Ni (Fm-3m, fcc) | experimental | Sommerfeld coefficient 7.3 mJ/(mol K²)
SrPd2Sb2 (P4/nmm, polycrystal, CaBe2Ge2 type, 1.4 K superconducting phase (LSP)) | experimental | Sommerfeld coefficient 13 mJ/(mol K²)
Sn | experimental | Sommerfeld coefficient 1.8 mJ/(mol K²)
Zn | experimental | Sommerfeld coefficient 0.64 mJ/(mol K²)
Ti0.2Ta0.8S2 (linear fit, low-temperature points deviate upward) | experimental | Sommerfeld coefficient 1 mJ/(mol K²)
UPd2In (Fm-3m, MnCu2Al type, low-temperature C/T, lowest T or extrapolated to 0 K) | experimental | Sommerfeld coefficient 200 mJ/(mol K²)
Ti2AlC0.5N0.5 (MAX phase) | experimental | Sommerfeld coefficient 6 mJ/(mol K²)
Ag | experimental | Sommerfeld coefficient 0.61 mJ/(mol K²)